PET-OMat-S (machine-learned potential) predicts that ZrSe (space group P63/mmc) has a cell volume (4 atoms) of 79.89 Å³. DFT (r2SCAN) predicts that ZrBeZn (space group P63mc) has a cell volume of 91.92 Å³ and a number of formula units Z of 2. hybrid DFT (HSE06) gives stannite-type CZGS a cell volume (Z = 2) of 302.2 Å³. DFT (PBEsol) gives BaSc4Ir3Zn (space group P4/nmm) a cell volume (Z = 2) of 365.0 Å³ and a volume per atom of 20.28 Å³. DFT (PBE) predicts that rock-salt yttrium monosulfide (space group Fm-3m) has a cell volume of 169.1 Å³ and a number of formula units Z of 4. PET-OMat-S+D3(BJ) (machine-learned potential) predicts that Ba4Zn2AsPBi2 (space group Cm) has a cell volume of 662.3 Å³ and a number of formula units Z of 2. vdW-DF3-opt2 predicts that CsCeCdSe3 (space group Cmcm) has a cell volume of 778.3 Å³ and a number of atoms in the cell of 24. vdW-DF-cx gives TiOCl (space group Pmmn) a cell volume (Z = 2) of 97.56 Å³. DFT (r2SCAN) gives Mg2ZrAlB8 (space group P2/m) a cell volume (24 atoms) of 232.1 Å³. DFT (PBE) gives Co3IrC (space group Pm-3m) a cell volume of 54.03 Å³ and a number of formula units Z of 1. DFT (PBE) gives ZrSi5N8 (space group Pm) a cell volume (Z = 1) of 163.6 Å³ and a volume per atom of 11.68 Å³. DFT (r2SCAN) gives VMnFeMg (space group P4/nmm) (remark: doubtful) a cell volume (Z = 2) of 120.4 Å³. MS1 predicts that K3RbCd2Cl4Br4 (space group Amm2) has a cell volume of 930.1 Å³ and a number of formula units Z of 2. hybrid DFT (HSE06) predicts that TiTaCSi (space group Pmm2) has a cell volume (Z = 2) of 110.6 Å³ and a volume per atom of 13.83 Å³. r2SCAN+U predicts that barium orthovanadate (Ba3V2O8) (space group R-3m) has a cell volume (hexagonal axes) of 620.1 Å³ and a number of formula units Z of 3. r2SCAN+rVV10 gives K3Pb2PaS6 (space group C2/m) a cell volume (Z = 2) of 658.8 Å³. hybrid DFT (HSE06) predicts that hexagonal yttria (space group P-3m1) has a cell volume of 67.17 Å³ and a number of formula units Z of 1. r2SCAN+rVV10 gives tetrafluoroammonium tetrafluoroborate ((NF4)(BF4)) (space group Pbcm) a cell volume (Z = 4) of 464.4 Å³. WC gives BaPbTi2O6 (space group P4mm) (remark: doubtful: it relaxed to a cell whose proportions differ from the given one's by over 8%) a cell volume (Z = 1) of 124.9 Å³. r2SCAN+rVV10 gives gallium bismuthide (GaBi) (space group P21/m) a cell volume (4 atoms) of 104.1 Å³. AM05 gives Cd2HgZnTe4 (space group P-4m2) a cell volume of 267.6 Å³ and a number of formula units Z of 1. HSEsol+SOC gives Ta3Ru (space group Pm-3n) a cell volume (8 atoms) of 131.9 Å³. DFT (PBEsol) predicts that NbMo5 (space group Cmmm) has a cell volume (12 atoms) of 187.4 Å³. DFT (r2SCAN) gives Zn2GaSi2As5 (space group C2) a cell volume of 434.6 Å³ and a number of atoms in the cell of 20. r2SCAN+rVV10 predicts that RbCoBr3 (space group P63/mmc) has a cell volume of 562.0 Å³ and a number of atoms in the cell of 20. BEEF-vdW predicts that CuIn3As2S2 (space group P-4m2) has a cell volume of 209.2 Å³ and a number of atoms in the cell of 8. r2SCAN+rVV10 predicts that HfTiNbN3 (space group P3m1) has a cell volume (Z = 1) of 64.01 Å³. DFT (r2SCAN) predicts that UB3C3 (space group Pm-3n) has a cell volume (14 atoms) of 115.5 Å³. PET-OMAD-S+D3(BJ) (machine-learned potential) predicts that Zr4IrRh3As4 (space group P-43m) has a cell volume of 215.3 Å³, a number of atoms in the cell of 12 and a volume per atom of 17.94 Å³. DFT (PBE) predicts that ScInN2 (space group C2/m) has a cell volume of 196.0 Å³ and a number of formula units Z of 4. r2SCAN+rVV10 predicts that Bi2Ge3S6 (space group R3m) has a cell volume (hexagonal axes) of 757.4 Å³ and a number of formula units Z of 3. DFT (r2SCAN) gives NbMoO4 (space group Cmmm) a cell volume (12 atoms) of 141.0 Å³.